Q: What does PET-OMat-S (machine-learned potential) give for Sn3Cd5S8 (#25)?
A: The unit-cell volume (Z = 1) is 358.8 Å³.

Task: estimate the PET-OMat-S (machine-learned potential) result for TaTiC (#156).
Answer: unit cell volume (Z = 1) 40.65 Å³

Q: What does r2SCAN meta-GGA give for Zn6S5Se (C222)?
A: The cell volume V (Z = 2) is 481.5 Å³ and the volume per atom is 20.06 Å³.

Task: estimate the r²SCAN+D3(BJ) result for Se2Cl (C2/m).
Answer: unit cell volume 306.8 Å³ and number of atoms in the cell 12